crystal & symmetry & theory & result \\
\hline
triclinic titanium sesquioxide & P-1 & r²SCAN+U & elastic modulus c24 -6.0 GPa; elastic modulus c25 -8.8 GPa; elastic modulus c26 -0.4 GPa; elastic modulus c34 0.0 GPa; elastic modulus c35 -11.2 GPa; elastic modulus c36 -14.0 GPa \\
orthorhombic KNa2GaO3 & Pnma & r2SCAN meta-GGA & elastic modulus c11 117 GPa; elastic modulus c12 46.7 GPa; elastic modulus c13 35.4 GPa; elastic modulus c22 121 GPa; elastic modulus c23 39.3 GPa; elastic modulus c33 93.8 GPa \\
monoclinic KBCF6 & P21/c & r2SCAN meta-GGA & elastic modulus c46 -0.8 GPa \\
Ba2VO4 & I4/mmm & r²SCAN+U & elastic modulus c11 186 GPa; elastic modulus c12 67.2 GPa; elastic modulus c13 59.9 GPa; elastic modulus c33 165 GPa; elastic modulus c44 34.5 GPa; elastic modulus c66 82.8 GPa \\
monoclinic CaNbSi2O7 & C2 & r2SCAN meta-GGA & elastic modulus c46 25.4 GPa \\
triclinic BiB3S6 & P1 & r2SCAN meta-GGA & elastic modulus c11 84.1 GPa; elastic modulus c12 27.1 GPa; elastic modulus c13 28.8 GPa; elastic modulus c22 124 GPa; elastic modulus c23 4.3 GPa; elastic modulus c33 86.9 GPa \\
triclinic C12H14N4O3 & P-1 & r²SCAN+rVV10 & elastic modulus c24 0.2 GPa; elastic modulus c25 0.4 GPa; elastic modulus c26 2.3 GPa; elastic modulus c34 -2.0 GPa; elastic modulus c35 1.2 GPa; elastic modulus c36 1.1 GPa \\
HfTi5 & P-62m & r2SCAN meta-GGA & elastic modulus c11 179 GPa; elastic modulus c12 89.0 GPa; elastic modulus c13 76.4 GPa; elastic modulus c33 195 GPa; elastic modulus c44 52.3 GPa \\
tetragonal IrPdAs & P4/nmm & r2SCAN meta-GGA & elastic modulus c11 242 GPa; elastic modulus c12 151 GPa; elastic modulus c13 128 GPa; elastic modulus c33 304 GPa; elastic modulus c44 6.0 GPa; elastic modulus c66 97.6 GPa \\
triclinic KNa2P3O9 & P-1 & r2SCAN meta-GGA & elastic modulus c11 67.0 GPa; elastic modulus c12 28.7 GPa; elastic modulus c13 15.7 GPa; elastic modulus c22 46.4 GPa; elastic modulus c23 17.1 GPa; elastic modulus c33 73.6 GPa \\
trigonal BiPd2Te3 & P-3m1 & r²SCAN+rVV10 & elastic modulus c11 98.0 GPa; elastic modulus c12 47.2 GPa; elastic modulus c13 49.1 GPa; elastic modulus c33 74.2 GPa; elastic modulus c44 34.9 GPa; elastic modulus c14 16.3 GPa \\
tetragonal TaCoAl2 & P4/mmm & r2SCAN meta-GGA & elastic modulus c11 322 GPa; elastic modulus c12 86.9 GPa; elastic modulus c13 112 GPa; elastic modulus c33 264 GPa; elastic modulus c44 140 GPa; elastic modulus c66 83.7 GPa \\
triclinic Fe3Zn2 & P-1 & r2SCAN meta-GGA & elastic modulus c45 -12.8 GPa; elastic modulus c46 -11.3 GPa; elastic modulus c56 11.3 GPa \\
orthorhombic Ba3Ag4In4 & Immm & r2SCAN meta-GGA & elastic modulus c11 45.5 GPa; elastic modulus c12 24.9 GPa; elastic modulus c13 35.1 GPa; elastic modulus c22 63.4 GPa; elastic modulus c23 40.4 GPa; elastic modulus c33 60.3 GPa \\
orthorhombic Ca2IrPtAl4 & Amm2 & r2SCAN meta-GGA & elastic modulus c44 34.4 GPa; elastic modulus c55 36.4 GPa; elastic modulus c66 75.3 GPa \\
orthorhombic BaNiTiS3 & Cmcm & r2SCAN meta-GGA & elastic modulus c44 34.0 GPa; elastic modulus c55 37.9 GPa; elastic modulus c66 53.3 GPa \\
orthorhombic BaSrAl4O8 & Imm2 & r2SCAN meta-GGA & elastic modulus c11 153 GPa; elastic modulus c12 52.7 GPa; elastic modulus c13 44.7 GPa; elastic modulus c22 193 GPa; elastic modulus c23 68.4 GPa; elastic modulus c33 151 GPa \\
tetragonal TaRhPtZn & I-4m2 & r2SCAN meta-GGA & elastic modulus c11 293 GPa; elastic modulus c12 226 GPa; elastic modulus c13 188 GPa; elastic modulus c33 392 GPa; elastic modulus c44 94.7 GPa; elastic modulus c66 177 GPa \\
orthorhombic LaPdAl2 & Cmcm & r2SCAN meta-GGA & elastic modulus c44 41.1 GPa; elastic modulus c55 16.4 GPa; elastic modulus c66 40.3 GPa \\
monoclinic Tm5Ir2 & C2/c & r2SCAN meta-GGA & elastic modulus c46 -5.6 GPa \\
Co4IrS8 & C2/m & r2SCAN meta-GGA & elastic modulus c46 -1.3 GPa \\
monoclinic HoWO4Cl & C2/m & r2SCAN meta-GGA & elastic modulus c11 160 GPa; elastic modulus c12 45.1 GPa; elastic modulus c13 69.8 GPa; elastic modulus c22 169 GPa; elastic modulus c23 27.3 GPa; elastic modulus c33 125 GPa \\
Hf4C2SbS & P-6m2 & r2SCAN meta-GGA & elastic modulus c11 249 GPa; elastic modulus c12 121 GPa; elastic modulus c13 117 GPa; elastic modulus c33 298 GPa; elastic modulus c44 129 GPa \\
rhombohedral Sr3Ir7Zn2 & R-3m & r2SCAN meta-GGA & elastic modulus c11 238 GPa; elastic modulus c12 140 GPa; elastic modulus c13 110 GPa; elastic modulus c33 256 GPa; elastic modulus c44 55.4 GPa \\